Computed values

Crystal  Space group  Method  Result
Ag2Zn2AlGaTe6  P1, No. 1  r2SCAN meta-GGA  cell volume 360.5 Å³; number of formula units Z 1
RhOCl  F-43m, No. 216  r2SCAN meta-GGA  cell volume 825.1 Å³; number of formula units Z 16; volume per atom 17.19 Å³
HgO2  Pa-3, No. 205  PET-MAD-S 1.6 (machine-learned potential)  cell volume (Z = 4) 164.8 Å³
Rb2KF3  C2/c, No. 15  DFT (PBEsol)  cell volume (Z = 4) 503.0 Å³
Cu3Au3Ge  R-3m, No. 166  r2SCAN meta-GGA  cell volume (hexagonal axes) 318.2 Å³; number of atoms in the cell 21
Bi5Cu6Au(P2Se6)6  C2, No. 5  r²SCAN+D4  cell volume 2993 Å³; number of atoms in the cell 120; volume per atom 24.94 Å³
KSrCaYTe4  R3m, No. 160  r²SCAN+rVV10  cell volume (hexagonal axes, Z = 3) 848.2 Å³
Zr2CN  C2/m, No. 12  r2SCAN meta-GGA  cell volume 201.3 Å³; number of atoms in the cell 16
Ho2Au2In  P4/mbm, No. 127  r2SCAN meta-GGA  cell volume (Z = 2) 228.6 Å³
NiCu26Ge3  Pm  DFT (PBEsol)  cell volume 349.8 Å³; number of formula units Z 1
W2TiMoSe8  Pmm2, No. 25  rev-vdW-DF2  cell volume 255.6 Å³; number of atoms in the cell 12; volume per atom 21.30 Å³
Nb5Co3  P4/mmm, No. 123  r2SCAN meta-GGA  cell volume (Z = 1) 123.8 Å³; volume per atom 15.47 Å³
CSi3  R3m, No. 160  PET-OMAD-S (machine-learned potential)  cell volume (hexagonal axes, Z = 3) 174.4 Å³; volume per atom 14.54 Å³
Sr18AgAu32  Pmm2, No. 25  r²SCAN+rVV10  cell volume 1304 Å³; number of formula units Z 1
In2PSb  P-4m2, No. 115  DFT (PBE)  cell volume 125.2 Å³; number of formula units Z 1; volume per atom 31.30 Å³
TaTiGeSi3  C2, No. 5  PET-MAD-S 1.6 (machine-learned potential)  cell volume 174.2 Å³; number of atoms in the cell 12
MnBeB3  Pmn21  r2SCAN meta-GGA  cell volume (Z = 2) 75.20 Å³; volume per atom 7.520 Å³
Ba2LaSbO6  R-3, No. 148  DFT (PBEsol)  cell volume (hexagonal axes, 30 atoms) 477.0 Å³; volume per atom 15.90 Å³
La2SbO2  I4/mmm, No. 139  SevenNet-l3i5 (machine-learned potential)  cell volume (10 atoms) 231.6 Å³
Ba3Cu2ScInO5Te2  Cmcm, No. 63  HSE06 hybrid DFT  cell volume (56 atoms) 1059 Å³
Ti3Al  Pmmn  r2SCAN meta-GGA  cell volume 133.1 Å³; number of atoms in the cell 8; volume per atom 16.64 Å³
Hf3Zr2Ni2  Cmmm, No. 65  r2SCAN meta-GGA  cell volume 268.0 Å³; number of formula units Z 2; volume per atom 19.14 Å³
ordered Cs1.875Li0.125PdI2Cl4  Cm, No. 8  HSEsol  cell volume (144 atoms) 4697 Å³; volume per atom 32.62 Å³
Mn3(AsO4)2  P21/c, No. 14  r²SCAN+U  cell volume (52 atoms) 685.4 Å³
Pd8Pb3Si  P-6m2  DFT (PBEsol)  cell volume 201.2 Å³; number of formula units Z 1; volume per atom 16.77 Å³
Ag2MgGeS4  I-4, No. 82  r²SCAN+rVV10  cell volume 352.8 Å³; number of formula units Z 2
ε-FeSi-type NiSi  -  MS1  cell volume 88.91 Å³; number of atoms in the cell 8
MgIrF6  R-3  r2SCAN meta-GGA  cell volume (hexagonal axes) 299.0 Å³; number of formula units Z 3; volume per atom 12.46 Å³
BiAsSeTe2  P2/m, No. 10  HSE06+D3(BJ)  cell volume (10 atoms) 277.6 Å³
In6Ga2NAs7  P1  PET-OMat-S (machine-learned potential)  cell volume 382.4 Å³; number of formula units Z 1; volume per atom 23.90 Å³
ordered CdS0.75Se0.25  Pmm2, No. 25  DFT (PBEsol)  cell volume 204.1 Å³; number of atoms in the cell 8
Ti2TaNbN4  P2/m, No. 10  DFT (PBE)  cell volume 81.67 Å³; number of formula units Z 1; volume per atom 10.21 Å³